Calculated properties

With PBEsol, we obtain for CsKH2I4 (space group I422) a lowest optical phonon at the zone centre (negative if imaginary) of 19.74 cm⁻¹, a mean electronic relative permittivity of 3.489, a long-wavelength refractive index (mean over directions) of 1.868 and a birefringence (extraordinary less ordinary index) of -0.276.

Calculations on Hf3B4 (space group Immm) with PBEsol yield an energy of formation of -0.91 eV/atom.

Calculations on CuBaF5 (space group Immm) with r²SCAN yield a static permittivity of 10.3.

Calculations on T1-phase sodium niobate (space group Cmcm) with r²SCAN yield an electrons per atom (filled shells, Nb 4d) of 2.5, a band centre from the valence band top (filled shells, Nb 4d) of -3.75 eV, an electrons per atom (filled shells, O 2p) of 4.9 and a band centre from the valence band top (filled shells, O 2p) of -2.25 eV.

Calculations on V3As2 (space group P4/m) (-3% biaxial strain parallel to (110)) with PBEsol+DMFT yield a largest lasting moment of a d shell in the paramagnet of 1.115 μB, a largest instantaneous moment of a d shell of 2.152 μB and a mass enhancement of the quasiparticles of 1.630.

Calculations on ThPt2O4 (space group I41/a) with r²SCAN yield a net moment of 0.00 μB/atom.

With r²SCAN, we obtain for the point defect Pd_Au in Au3Ir2Hf3 (space group P-62m) (on 1 of 9 sublattice sites) a substitution energy of -0.23 eV.

With r2SCAN+rVV10 shifted to the HSE06 gap, we obtain for Sc2OCl2 (space group C2/m) a refractive index at 589 nm (at 22° from a) of 2.18, a refractive index at 589 nm (at 29° from c) of 2.36 and a refractive index at 589 nm (along b) of 3.23.

With r²SCAN, we obtain for BiP5O14 (space group Pnma) an electron density of states mass of 6.1 m_e, an effective density of conduction states at 300 K of 3.8e+20 per cm³, a distance to the next conduction band of 0.00 eV, a hole mass of 12 m_e, a hole density of states mass of 12 m_e and an effective density of valence states at 300 K of 1e+21 per cm³.

With r²SCAN, we obtain for MoTa2Ti3B4(021) (space group Amm2) a surface energy of 3.21 J/m2.

Calculations on Pb6SeTe5 (space group C2/m) with PBEsol (remark: doubtful) yield a hole mass (harmonic mean over directions) of 0.103 m_e.

Calculations on Nb4MoIr5 (space group P4/mmm) with r²SCAN yield a mean Bader charge (Nb) of 1.20 e, a mean Bader charge (Mo) of 0.91 e and a mean Bader charge (Ir) of -1.14 e.

Calculations on L10 ZnPt with r2SCAN+rVV10 yield a density of 15.47 g/cm³, an energy above competing phases of -88 meV/atom, a cohesive energy of 4.53 eV/atom and a states at Fermi level of 0.21 per eV per atom.

Calculations on In7GaP8 (space group F-43m) with r2SCAN+rVV10 yield a mean Bader basin volume (In) of 21.2 Å³, a mean Bader basin volume (Ga) of 15.9 Å³ and a mean Bader basin volume (P) of 29.0 Å³.

With r2SCAN with HSE06 band edges, we obtain for Al on CdTe(001) (remark: this method failed a lab check: a barrier's change between two contacts on one III–V crystal; this method failed a lab check: a barrier's change between two nitrides or other such compounds on Si or Ge) an electron barrier of 0.11 eV and a hole barrier of 1.13 eV. Experimentally, Al on CdTe has a Schottky barrier for electrons of 0.76 eV (300 K) and a Schottky barrier for holes of 0.68 eV (interface Fermi level relative to valence band maximum).

Calculations on GaScLa (space group Cmcm) with r²SCAN yield an energy of formation of -0.48 eV/atom.